Computed values

* B<sub>4</sub>WY in Pbam: HSE06 hybrid DFT calculated smallest direct band-gap energy E<sub>g</sub>,dir 0.55 eV, bandgap calculated with spin–orbit coupling (SOC) 0.44 eV, calculated direct band gap with SOC 0.56 eV